FeH₃C₄PO₄ (Cc) by r²SCAN+rVV10 => mean atoms-in-molecules (AIM) charge on Fe 0.72 e, mean atoms-in-molecules (AIM) charge on H -0.50 e, mean atoms-in-molecules (AIM) charge on C 0.95 e, mean atoms-in-molecules (AIM) charge on P 1.83 e, mean atoms-in-molecules (AIM) charge on O -1.21 e
Ga₂InRh₃ (P4/mmm) by DFT (r2SCAN) => mean atoms-in-molecules (AIM) charge on Rh -0.67 e, mean atoms-in-molecules (AIM) charge on In 0.64 e, mean atoms-in-molecules (AIM) charge on Ga 0.68 e
Ag₂S₄SiTe (P1) by r²SCAN+rVV10 => mean atoms-in-molecules (AIM) charge on Ag 0.44 e, mean atoms-in-molecules (AIM) charge on Si 2.64 e, mean atoms-in-molecules (AIM) charge on Te 0.66 e, mean atoms-in-molecules (AIM) charge on S -1.04 e
CaPd₃Sn₂ (C2/m) by DFT (r2SCAN) => mean atoms-in-molecules (AIM) charge on Ca 1.42 e, mean atoms-in-molecules (AIM) charge on Pd -0.64 e, mean atoms-in-molecules (AIM) charge on Sn 0.25 e
Co9Se8 (Fm-3m) by DFT (r2SCAN) => mean atoms-in-molecules (AIM) charge on Co 0.44 e, mean atoms-in-molecules (AIM) charge on Se -0.50 e
Au₂Dy₂In (P4/mbm) by DFT (r2SCAN) => mean atoms-in-molecules (AIM) charge on Dy 1.65 e, mean atoms-in-molecules (AIM) charge on Au -1.49 e, mean atoms-in-molecules (AIM) charge on In -0.32 e
Ca₅Sr (Cmmm) by DFT (r2SCAN) => mean atoms-in-molecules (AIM) charge on Sr 0.88 e, mean atoms-in-molecules (AIM) charge on Ca -0.18 e
Co₂Se₄V (C2/m) by DFT (r2SCAN) => mean atoms-in-molecules (AIM) charge on Co 0.56 e, mean atoms-in-molecules (AIM) charge on V 1.32 e, mean atoms-in-molecules (AIM) charge on Se -0.61 e
InAlF6 (R-3) by DFT (r2SCAN) => mean atoms-in-molecules (AIM) charge on In 2.27 e, mean atoms-in-molecules (AIM) charge on Al 2.65 e, mean atoms-in-molecules (AIM) charge on F -0.82 e
AuPd₉Sn₂ (P4/mmm) by DFT (r2SCAN) => mean atoms-in-molecules (AIM) charge on Pd -0.18 e, mean atoms-in-molecules (AIM) charge on Au -0.19 e, mean atoms-in-molecules (AIM) charge on Sn 0.89 e
pharmacolite (CaHAsO₄·2H₂O) by r²SCAN+rVV10 => mean atoms-in-molecules (AIM) charge on Ca 1.67 e, mean atoms-in-molecules (AIM) charge on H 0.63 e, mean atoms-in-molecules (AIM) charge on As 2.80 e, mean atoms-in-molecules (AIM) charge on O -1.27 e
Fe₂H₉Rb₃ (P6₃/mmc) by DFT (r2SCAN) => mean atoms-in-molecules (AIM) charge on Rb 0.82 e, mean atoms-in-molecules (AIM) charge on Fe 0.71 e, mean atoms-in-molecules (AIM) charge on H -0.43 e
Mn3Cr9S16 (R3m) by DFT (r2SCAN) => mean atoms-in-molecules (AIM) charge on Mn 1.25 e, mean atoms-in-molecules (AIM) charge on Cr 1.40 e, mean atoms-in-molecules (AIM) charge on S -1.02 e
Ni₄Pt₃Rh₂ (C2/m) by DFT (r2SCAN) => mean atoms-in-molecules (AIM) charge on Ni 0.33 e, mean atoms-in-molecules (AIM) charge on Rh 0.03 e, mean atoms-in-molecules (AIM) charge on Pt -0.45 e
LaPdP (I41md) by DFT (r2SCAN) => mean atoms-in-molecules (AIM) charge on La 1.65 e, mean atoms-in-molecules (AIM) charge on Pd -0.63 e, mean atoms-in-molecules (AIM) charge on P -1.02 e
IrRuW₂ (Pmma) by DFT (r2SCAN) => mean atoms-in-molecules (AIM) charge on W 0.76 e, mean atoms-in-molecules (AIM) charge on Ru -0.52 e, mean atoms-in-molecules (AIM) charge on Ir -1.01 e